Computed values

crystal & space group & case & theory & remark & result \\
\hline
orthorhombic BaCaMnO$_{4}$ & Fmm2 & - & r2SCAN meta-GGA & - & maximum site-projected spin moment 2.741 μ_B \\
rhombohedral Ti$_{2}$CAs & R3m & - & r2SCAN meta-GGA & - & mean interband ε″ (800–2500 nm) 24 \\
TeSe2 & R-3m & - & HSE06 with spin–orbit coupling & - & σ$_{aa}$/τ at zero doping and T = 300 K 0.0073 ×10¹⁸ per Ω m s; σ$_{aa}$/τ at zero doping and T = 600 K 0.39 ×10¹⁸ per Ω m s; σ$_{aa}$/τ at zero doping and T = 900 K 1.7 ×10¹⁸ per Ω m s; intrinsic c-axis conductivity normalised by the relaxation time τ at 300 K 0.0025 ×10¹⁸ per Ω m s; intrinsic c-axis conductivity normalised by the relaxation time τ at 600 K 0.13 ×10¹⁸ per Ω m s; intrinsic c-axis conductivity normalised by the relaxation time τ at 900 K 0.54 ×10¹⁸ per Ω m s \\
rhombohedral RbHoSe$_{2}$ & R$\bar{3}$m & (0001) slab, terminated by a half-occupied layer of Rb, with Se beneath & r2SCAN+rVV10 & The ionisation energy lies outside the usual range, so it may be wrong & surface formation energy 0.60 J/m^2 \\
orthorhombic VWB$_{2}$ & Amm2 & - & r2SCAN meta-GGA & - & imaginary part of the interband dielectric function at 0.5 eV 52; imaginary part of the interband dielectric function at 0.75 eV 40; imaginary part of the interband dielectric function at 1 eV 30; imaginary part of the interband dielectric function at 1.25 eV 29; imaginary part of the interband dielectric function at 1.5 eV 25; imaginary part of the interband dielectric function at 2 eV 20 \\
NbP(001)/BiOF(001) Schottky contact & - & - & r2SCAN+rVV10 with HSE06 band edges & this method failed a lab check: a barrier's change between two metals on one substrate & Schottky barrier Φ$_{n}$ 1.80 eV; Schottky barrier Φ$_{p}$ 2.40 eV \\
matlockite-type SrBrF & P4/nmm & - & HSE06 hybrid DFT & - & theoretical smallest direct band-gap energy E$_{g}$,dir 6.47 eV; theoretical SOC-corrected band gap 6.28 eV; theoretical smallest direct gap including spin–orbit coupling (SOC) 6.28 eV \\
Y2Pt2Zn & Immm & - & r2SCAN meta-GGA & - & L* value 78; a* value 0.00; colour coordinate b* 15; C* value in CIELAB color space 15 \\
YBiOSe2 & P4/nmm & - & HSE06 hybrid DFT & - & electronic part of the relative permittivity (ε$_{el}$) 14.1; optical index n 3.76; optical birefringence 1.500; electronic zero-frequency reflectivity R(0) 0.336; electronic polarizability 22.7 Å³ per formula unit \\
tetragonal Sc$_{6}$RhAg & I4/mmm & - & r2SCAN meta-GGA & - & Sc 3d PDOS per atom integrated over occupied states 1.8; mean energy of the filled scandium 3d states measured from the Fermi level -1.24 eV; Rh 4d PDOS per atom integrated over occupied states 8.5; mean energy of the filled rhodium 4d states measured from the Fermi level -2.64 eV; Ag 4d PDOS per atom integrated over occupied states 9.7; mean energy of the filled silver 4d states measured from the Fermi level -5.71 eV \\
AsSeCl & C2/m & - & PBEsol+D3 & - & atomic volume 23.7 Å^3/atom \\
rhombohedral Ca$_{3}$SiO$_{5}$ & R3m & missing oxygen atom (V$_{O}$) & HSE06 hybrid DFT & further charges may be stable; The perfect crystal gains by a distortion that a defect or a carrier set off in another calculation, so it is probably unstable at 0 K, and these numbers are for the undistorted form & (2+/+) thermodynamic transition level above the valence band edge 3.61 eV; (2+/+) thermodynamic transition level below the conduction band edge 1.67 eV; (+/0) thermodynamic transition level above the valence band edge 4.34 eV; (+/0) thermodynamic transition level below the conduction band edge 0.94 eV \\